When Sc2Cu2Hf2AsS7 (space group Pmc21, #26) (far pair) is calculated with DFT (PBEsol) (remark: doubtful: the cell, or its vacuum, may be too small for this result), the interaction energy of the pair (negative for attraction) is -0.008 eV. We ran r2SCAN meta-GGA on an isolated Sc impurity in AlB2-type yttrium disilicide (remark: it replaces Y) and found that its heat of solution at saturation is 0.50 eV and its change of volume is -5.8 Å³ per solute atom. When SrCeI4 (space group C2/c, #15) is calculated with r2SCAN+U, the states at the Fermi level per eV per atom of its element (Sr 4d) is 0.014, the states at the Fermi level per eV per atom of its element (Ce 5d) is 0.36, the states at the Fermi level per eV per atom of its element (Ce 4f) is 2.57 and the states at the Fermi level per eV per atom of its element (I 5p) is 0.007. We ran r2SCAN meta-GGA on the (20-21) surface of CdTa2N3 (space group P63/mcm) (remark: perhaps lowered by a distortion) and found that its surface energy is 0.77 J/m².